First-principles data

formula & symmetry & case & theory & remark & result & experimental value \\
\hline
Rb3Ca2PuO6 & C2/m & - & DFT-r2SCAN & - & calculated minimum direct band gap 1.38 eV; calculated band gap in the presence of spin-orbit coupling 1.33 eV & - \\
K4BaP2S8 & Ibam & - & r2SCAN+rVV10 & - & energy separation between the two highest valence bands 0.00 eV & - \\
Ta2Pd3S8 & Pbam & at 600 K & DFT-r2SCAN & - & median group velocity v_g of the heat carriers in the direction of maximum thermal conductivity 2.3 km/s; median phonon lifetime (heat-carrying modes, κ_max direction) 12 ps & - \\
VAsO2 & C2/m & - & r2SCAN+U & - & bulk modulus K 135 GPa & - \\
AuZn2Sn4 & R-3m & - & DFT-r2SCAN & - & imaginary part of the interband dielectric function at 0.5 eV 167; imaginary part of the interband dielectric function at 0.75 eV 146; imaginary part of the interband dielectric function at 1 eV 98; imaginary part of the interband dielectric function at 1.25 eV 50; imaginary part of the interband dielectric function at 1.5 eV 37; imaginary part of the interband dielectric function at 2 eV 22 & - \\
HfNbCu2Sn4 & P4mm & - & DFT-r2SCAN & - & reflectivity (450 nm) 53 %; reflectivity (550 nm) 57 %; reflectivity (633 nm) 56 %; reflectivity (650 nm) 57 % & - \\
C5H4N2O5Pb (011) surface & P2_1/c & outermost layer HO, subsurface CN (out of C2H5ON2), CH5ON (out of C2H5ON2) and C, from the bulk band edges & DFT-HSE06 & - & E_vac − E_VBM 6.88 eV & - \\
cubic perovskite BaPbO3 & - & - & DFT-r2SCAN & - & imaginary part of the interband dielectric function at 3 eV 1.6; imaginary part of the interband dielectric function at 5 eV 4.7 & - \\
CrRu2Rh6 & C2/m & biaxially strained by -1.2% in the (001) plane & r2SCAN+rVV10 & - & volume per atom 13.1 A^3/atom & - \\
RbCaZnF6 & Imma & - & DFT-HSE06 & - & max abs(m) in Zn atomic spheres 0.30 Bohr magnetons; max abs(m) in F atomic spheres 0.17 Bohr magnetons & - \\
MnCoGe4 & I4/m & - & DFT-r2SCAN & - & magnitude of the Ge quadrupole coupling constant 26.7 MHz; highest pure quadrupole resonance frequency of germanium 4.20 MHz & - \\
xenotime-type LuPO4 & - & - & r2SCAN shifted to the HSE06 gap & - & refractive index extrapolated to infinite wavelength 1.76; high-frequency dielectric constant ε_∞ 3.10; n(589 nm) 1.78; long-wavelength Δn 0.066; birefringence value (Δn) at λ = 589 nm 0.068; Abbe value 75 & refractive index = 1.675 (at 589 nm, in the basal plane) \\
Ti6Sn2S & P-62m & - & DFT-r2SCAN & - & imaginary part of the interband dielectric function at 3 eV 15; imaginary part of the interband dielectric function at 5 eV 10 & - \\
NdMnGe & P4/nmm & - & DFT-r2SCAN & - & plasma frequency ω_p 0.25 eV; root-mean-square Fermi velocity 1.36 ×10⁵ m/s; minimum plasma energy ħω_p 0.24 eV; ħω_p (max) 0.26 eV & - \\
BeGeN2 (010) surface & Pna2_1 & 14.8 Å slab & optB86b-vdW & doubtful: it includes the strain energy of another functional's geometry & specific surface energy 2.29 J/m^2 & - \\
HfMo2Ga2 & P4/mbm & - & DFT-r2SCAN & - & unscreened free-electron (Drude) plasma energy 2.31 eV; minimum principal-axis bare plasma energy ħω_p,min 2.07 eV; ħω of the lowest plasmon 19.75 eV; fraction of incident sunlight absorbed by an opaque specimen 49 %; VLT (10 nm film) 20 %; width of the hyperbolic frequency range 0.00 eV & - \\
AgGaGeS4 & I-4 & - & DFT-r2SCAN & - & effective hole mass parallel to the ab plane 1.8 mₑ; hole mass parallel to the c-axis 3.1 mₑ & - \\
KTlSiS3 & C2/m & - & r2SCAN+rVV10 & - & CBM effective mass 1.10 mₑ & - \\
Mg14MnBi & P-6m2 & - & DFT-r2SCAN & - & unit cell dimension a 6.368 Å; c lattice constant 10.21 Å & - \\
Co2MnGe & P4/mmm & - & DFT-r2SCAN & - & magnitude of the Mn quadrupole coupling constant 33.9 MHz; highest pure quadrupole resonance frequency of manganese 10.2 MHz; main component V_zz of the EFG tensor at Ge 5.04 ×10²¹ V/m²; asymmetry parameter η of the Ge EFG tensor 0.00; magnitude of the Ge quadrupole coupling constant 23.9 MHz; highest pure quadrupole resonance frequency of germanium 3.98 MHz & - \\
Ni10HgAu & C2/m & shear strain of +2.25% between the [010] and [100] directions & HSE12s & doubtful: the cells may be in different spin or electronic states, so their differences needn't come from the stated change & DOS within ~0.4 eV of E_F 0.214 states/eV per atom; spin polarisation in the vicinity of the Fermi level 1.05 %; max. atomic spin moment m_s 0.953 Bohr magnetons & - \\
3R-MoSeS & - & antisite Se on the Mo sublattice, at the allowed chemical potentials that minimize its formation energy & r2SCAN+rVV10 with HSE06 band edges & - & E_f(q = +1, E_F = E_VBM) 3.53 eV; E_f(q = 0, E_F = E_VBM) 3.44 eV; E_f(q = -1, E_F = E_VBM) 4.03 eV; E_f(q = -2, E_F = E_VBM) 5.13 eV; E_f(q = -3, E_F = E_VBM) 6.84 eV & - \\
CuTl2P & R3m & - & optB86b-vdW & with spin-orbit coupling & energy above the convex hull of competing phases 68 meV per atom & - \\
BaLaIn & P4/nmm & - & DFT-r2SCAN & - & g(E_F) 0.51 per eV per atom & - \\